First-principles data

We ran optB88-vdW+U on tetragonal WIrO5 (space group I4mm) (remark: doubtful: a missing or small moment may come from starting with too little spin, or none) and found that its total magnetic moment per formula unit is 0.00 μ_B. We ran r2SCAN meta-GGA on cubic IrTaSi (space group F-43m) and found that its net moment per formula unit is 0.00 μB. When triclinic VCr2O5 (space group P-1) is calculated with r2SCAN+U, the total spin moment is 0.00 μB per formula unit. We ran r2SCAN meta-GGA on rhombohedral La2NiMnO6 (space group R-3) and found that its total magnetic moment per formula unit is 5.0 μB. We ran r2SCAN meta-GGA on cubic Al20GaV2 (space group Fd-3m) and found that its net magnetic moment is 0.00 μB per formula unit. We ran r2SCAN+rVV10 on trigonal AlNiSi2 (space group P3m1) and found that its magnetic moment is 0.00 μB/formula unit. When monoclinic CrVBa2O5 (space group Cc) is calculated with PBE+U, the magnetic moment is 0.00 μB per formula unit. We ran r2SCAN meta-GGA on tetragonal Co4Pt (space group I4/m) and found that its magnetic moment is 7.82 μB per formula unit. We ran r2SCAN meta-GGA on NiPt3 (space group P63/mmc) and found that its magnetic moment is 0.00 μB per formula unit. When cubic ScCoTe (space group F-43m) is calculated with r2SCAN meta-GGA, the magnetic moment is 0.00 μB/formula unit. When tetragonal Pd12CrTi3 (space group P4/mmm) is calculated with r2SCAN meta-GGA, the total spin moment is 0.00 μB per formula unit. When monoclinic Au6MnTa (space group C2/m) is calculated with DFT (PBEsol) (remark: another spin order may be lower), the net magnetic moment is 4.20 μB per formula unit. When BSe (space group C2/m) is calculated with HSE06+D3, the total spin moment is 0.00 μB per formula unit. We ran r2SCAN meta-GGA on rhombohedral InNb2TaC2 (space group R3m) and found that its magnetic moment is 0.00 μB per formula unit. When monoclinic TiS3 (space group P2_1/m) is calculated with r2SCAN+D4, the magnetic moment is 0.00 μB/formula unit. When CsLi3Cd2Se4 (space group Imm2) is calculated with r2SCAN meta-GGA, the magnetic moment is 0.00 μB/formula unit.